{"formula": "RuBaB", "sg": "P4/nmm", "xc": "DFT-PBEsol", "volume of the conventional unit cell (6 atoms) [Å³]": 151.2}
{"formula": "barium peroxide (BaO2)", "sg": "Pnma", "xc": "DFT-r2SCAN", "cell volume V [Å³]": 199.9, "number of atoms in the cell": 12}
{"formula": "manganese silicon nitride (MnSiN2)", "sg": "Cm", "xc": "SevenNet-0+D3(BJ) (machine-learned potential)", "volume of the unit cell (Z = 2) [Å³]": 80.15}
{"formula": "rhombohedral bismuth selenide", "sg": "R-3m", "xc": "B3LYP", "remark": "it relaxed far from the starting structure", "volume of the unit cell (hexagonal axes) [Å³]": 671.7, "number of atoms in the cell": 15}
{"formula": "CuAl", "sg": "Pm-3m", "xc": "DFT (LDA)", "cell volume [Å³]": 25.01, "number of formula units Z": 1, "volume per atom [Å³]": 12.50}
{"formula": "CuYCl4", "sg": "P2/m", "xc": "PBE+D3(BJ)", "conventional cell volume (6 atoms) [Å³]": 144.1}
{"formula": "SrCrHO2", "sg": "P4/mmm", "xc": "DFT-PBE", "unit cell volume [Å³]": 55.70, "number of formula units Z": 1, "volume per atom [Å³]": 11.14}
{"formula": "Cu2CdGeS2Te2", "sg": "Fmm2", "xc": "DFT-r2SCAN", "unit-cell volume (Z = 4) [Å³]": 766.6}